{"formula": "Fe1 Hf1 Si2", "sg": "Pnma", "xc": "r²SCAN", "perceptual lightness L*": 79, "colour parameter a*": -1, "b*": 6, "C*ab": 6}
{"formula": "ordered LaP0.2Sb0.8", "sg": "I4/mmm", "case": "biaxially strained by +1.2% in the (001) plane", "xc": "GGA-PBEsol", "cell volume per atom [Å³/atom]": 32.9}
{"formula": "ordered Hf0.5Zr0.5O2", "sg": "Pc", "case": "tungsten–vacancy complex (W(Hf)–V(Hf)), alloy with ordered site occupancy", "xc": "HSE", "remark": "W_Hf–v_Hf can rearrange into a lower defect; a level of W_Hf–v_Hf may be missing", "metastable (0/-) charge transition level above the VBM [eV]": 1.81, "metastable (0/-) charge transition level below the CBM [eV]": 3.77, "metastable (-/2-) charge transition level above the VBM [eV]": 1.45, "metastable (-/2-) charge transition level below the CBM [eV]": 4.14}
{"formula": "Gd1 Rh1 Si3", "sg": "I4mm", "xc": "r²SCAN", "highest spin moment in any atom-centred sphere [μ_B]": 7.05}
{"formula": "Li3 Mg2 O6 Os1", "sg": "C2/m", "xc": "r²SCAN", "DOS effective mass md* of the conduction band [m0]": 7.5, "conduction band effective density of states Nc at 300 K [per cm³]": 5.2e+20, "E(next same-spin CB) − E(lowest CB) [eV]": 0.04, "effective hole mass [m0]": 3.4, "valence-band density-of-states effective mass [m0]": 3.6, "effective density of states at the valence band edge at 300 K [per cm³]": 1.7e+20}
{"formula": "Ag1 B2 O6 Sr2", "sg": "C2/m", "xc": "r²SCAN", "average Bader volume of Ag [Å^3]": 16.0, "average Bader volume of Sr [Å^3]": 16.4, "average Bader volume of B [Å^3]": 1.6, "average Bader volume of O [Å^3]": 14.5}
{"formula": "NbVCSe2", "sg": "P3m1", "xc": "r2SCAN+rVV10", "orbital-resolved DOS at EF for Nb 4d (eV⁻¹ per Nb atom)": 0.30, "orbital-resolved DOS at EF for V 3d (eV⁻¹ per V atom)": 0.43, "orbital-resolved DOS at EF for C 2p (eV⁻¹ per C atom)": 0.048, "orbital-resolved DOS at EF for Se 4p (eV⁻¹ per Se atom)": 0.12}
{"formula": "wolframite-type indium vanadate", "sg": "P2/c", "case": "neutral oxygen vacancy (Vac(O)), 4g site at (0.29, 0.4, 0.04), under O-rich conditions", "xc": "r²SCAN", "defect formation energy (no ionic relaxation) [eV]": 4.18, "change in net magnetic moment [μ_B]": 2}
{"formula": "Al1 As1 Se1 Si1", "sg": "P3m1", "case": "temperature: 600 K", "xc": "r2SCAN+rVV10", "κ-weighted median phonon group velocity for transport along the most conductive direction [km/s]": 2.3, "median relaxation time of heat-carrying phonons along the highest-κ direction [ps]": 18}
{"formula": "CaIr4B4", "sg": "P42/n", "case": "193Ir Mössbauer spectrum", "xc": "r²SCAN", "δIS (Ir, rel. to Ir metal) [mm/s]": 0.08}
{"formula": "P6/mmm TiB2(0001)/P63mc AlN(10-10) interface, coincidence cell 3", "xc": "r2SCAN+rVV10", "remark": "this method failed a lab check: work of separation", "work of separation [J m-2]": 3.12}
{"formula": "Bi1 In2 La1 O6", "sg": "Pmn21", "case": "biaxially strained by -0.5% in the (010) plane", "xc": "HSE", "computed Eg (direct) [eV]": 4.092, "median optical excitation energy [eV]": 7.937}
{"formula": "As4 Si2 Sr3", "sg": "C2/c", "case": "arsenic vacancy (V(As)), 8f (0.24, 0.43, 0.25)", "xc": "DD-RSH-CAM", "remark": "further charges may be stable", "(3+/+) charge transition level above the VBM [eV]": 0.12, "(3+/+) charge transition level below the CBM [eV]": 1.47, "(+/0) charge transition level above the VBM [eV]": 1.56, "(+/0) charge transition level below the CBM [eV]": 0.03}
{"formula": "Cs3 Np1 Se6 Sr2", "sg": "C2/m", "xc": "r2SCAN+rVV10", "average Bader volume of Cs [Å^3]": 38.7, "average Bader volume of Sr [Å^3]": 19.9, "average Bader volume of Np [Å^3]": 19.8, "average Bader volume of Se [Å^3]": 40.2}
{"formula": "MgCd3", "sg": "Pm-3m", "xc": "r²SCAN", "remark": "without LO-TO splitting", "highest-frequency Γ mode without LO–TO splitting [1/cm]": 192}
{"formula": "Al1 Cu1 Hg2 Te4", "sg": "Pmn21", "xc": "r2SCAN+rVV10", "44 component of the elastic stiffness tensor in Voigt notation [GPa]": 15.3, "55 component of the elastic stiffness tensor in Voigt notation [GPa]": 15.1, "66 component of the elastic stiffness tensor in Voigt notation [GPa]": 16.6}
{"formula": "As4 Hf1 Sc3", "sg": "Pm-3m", "xc": "r²SCAN", "net magnetization [Bohr magnetons per atom]": 0.00}
{"formula": "Y2GeO5 (yttrium oxyorthogermanate)", "sg": "Pnma", "case": "temperature: 300 K", "xc": "r²SCAN", "third-order anharmonic force in classically sampled thermal configurations as a percent of the harmonic force": 14, "percent of heat-carrying phonon scattering due to four-phonon processes": 3, "coherence contribution to lattice thermal conductivity in percent": 6}
{"formula": "Ag3 F7 Pd1", "sg": "Cm", "xc": "r²SCAN", "largest phonon frequency in the Brillouin zone [1/cm]": 578, "frequency of the highest longitudinal optical (LO) mode at the Γ point [1/cm]": 578, "phonon band centre [1/cm]": 220, "Debye temp. (from avg. phonon frequency) [K]": 422, "largest phonon band gap [1/cm]": 98, "phonon zero-point energy EZP [meV atom⁻¹]": 40.9}
{"formula": "Mn1 Ni1 O6 Ta1", "sg": "P42nm", "xc": "HSE", "computed band-gap energy [eV]": 1.43}
{"formula": "Mg2Co3Ga", "sg": "P63/mmc", "xc": "r²SCAN", "ħω_p [eV]": 3.02, "square root of the mean-square Fermi velocity [×10⁵ m/s]": 3.91, "resistivity–mean free path product (ρλ) [×10⁻¹⁶ Ω m²]": 26.1, "ħω_p,min [eV]": 2.86, "highest plasma frequency ωp in any direction [eV]": 3.09, "figure of merit ρλ along the optimal transport axis [×10⁻¹⁶ Ω m²]": 24.1}
{"formula": "Au1 In1 La1 Zn2", "sg": "I-4m2", "xc": "r²SCAN", "orbital-resolved DOS at EF for La 5d (eV⁻¹ per La atom)": 1.68, "orbital-resolved DOS at EF for La 4f (eV⁻¹ per La atom)": 0.10, "orbital-resolved DOS at EF for Au 5d (eV⁻¹ per Au atom)": 0.12, "orbital-resolved DOS at EF for Zn 3d (eV⁻¹ per Zn atom)": 0.016, "orbital-resolved DOS at EF for In 5s (eV⁻¹ per In atom)": 0.037, "orbital-resolved DOS at EF for In 5p (eV⁻¹ per In atom)": 0.64}
{"formula": "In2 Mg1 Sn2", "sg": "P4/mbm", "xc": "r²SCAN", "bare Drude plasma energy [eV]": 6.20, "lowest of the three principal unscreened plasma energies [eV]": 5.86, "lowest plasmon frequency [eV]": 12.01, "−ε′/ε″ (633 nm)": 0.98, "solar absorptivity of the opaque material [%]": 20, "visible light transmittance of a 10 nm film [%]": 13}
{"formula": "TaNb2Mn", "sg": "I4/mmm", "xc": "r²SCAN", "bare Drude plasma energy [eV]": 6.29, "lowest of the three principal unscreened plasma energies [eV]": 4.87, "lowest plasmon frequency [eV]": 11.09, "−ε′/ε″ (633 nm)": 0.02, "solar absorptivity of the opaque material [%]": 35, "visible light transmittance of a 10 nm film [%]": 16}